1. Mg3NbPt12 (P4/mmm): DFT-r2SCAN DOS at the Fermi level 0.71 per eV per atom
2. Sc3RuC4 on Ge(111): r2SCAN with HSE06 band edges (remark: this method failed its lab check) Schottky barrier to the conduction band 0.54 eV, Schottky barrier to the valence band 0.11 eV
3. orthorhombic AlB3P2Sb2 (Cmm2): DFT-PBEsol (remark: doubtful: differences from other cells or methods may come from unequal k-meshes, smearings or other settings) coefficient of linear expansion at 300 K averaged over the three principal axes 4.445 10⁻⁶/K, mean Gruneisen parameter ⟨γ⟩ (300 K) 0.729
4. rhombohedral Sb (R-3m): HSE12s N(E) within ~0.2 eV of EF 0.053 states/eV per atom
5. orthorhombic TlI3 (Pnma): PET-MAD-S 1.6 (machine-learned potential) mean atomic volume 41 Å³ per atom
6. tetragonal MnAl (P4/mmm): DFT-HSE06 N(E) within ~0.2 eV of EF 0.318 states/eV per atom, spin polarization near the Fermi level -55.66 %, largest on-site spin moment 3.900 Bohr magnetons; vs measured: MnAl (τ, P4/mmm): ordered moment 1.94 μB (for Mn)
7. CrGe3 (P6/mmm): DFT-r2SCAN maximum on-site magnetic moment 3.04 Bohr magnetons, spontaneous magnetization 0.00 T, magnitude of the spin polarisation of the Fermi-level density of states 0.00 %, energetic preference for ferromagnetism over the lowest-lying alternative ordering -225 meV per magnetic atom
8. tetragonal Tl3UF8 (I4/mmm): r2SCAN+U electron density-of-states effective mass 21 m_e, NC (300 K) 2.4e+21 cm^-3, ΔE to next CB (same spin) 0.00 eV, ΔE from CBM to opposite-spin CBM 0.74 eV, mh* 4.0 m_e, DOS effective mass m*_DOS (holes) 4.2 m_e
9. cubic PbTe(100) deposited on cubic InSb(100): r2SCAN+rVV10 with HSE06 band edges valence band offset of the film with respect to the substrate -0.478 eV
10. tetragonal Zr4SnGe (P4/mcc): DFT-r2SCAN 4s orbital population per Ge atom (occupied states) 1.3, occupied Ge 4s band center relative to the Fermi level -8.88 eV, 4p orbital population per Ge atom (occupied states) 3.0, occupied Ge 4p band center relative to the Fermi level -2.88 eV
11. cubic Sc2O3 (Ia-3), F on O's site: DD-RSH-CAM FWHM at 300 K of the luminescence from hole capture by a centre of charge 0 0.74 eV
12. monoclinic CsSe2 (C2/c): r2SCAN+rVV10 CIELAB lightness 57, CIELAB a* -7, color parameter b* 6, CIE 1976 a,b chroma 9